Simulation summary

At the Boltzmann equation in r²SCAN+rVV10 level, rhenium tetrafluoride [I4/mmm, #139] (temperature: 300) (remark: without scattering by spins) shows a r2SCAN orientation-averaged lattice thermal conductivity κ_lat at T = 300 K (dispersion included for layered and chain crystals) of 7.70 W/m-K, a r2SCAN BTE phonon thermal conductivity κ_ph in the direction of poorest heat conduction at 300 K of 2.77 W/m-K and a max-to-min anisotropy ratio of the phonon thermal conductivity at 300 K from r²SCAN BTE calculations of 3.65.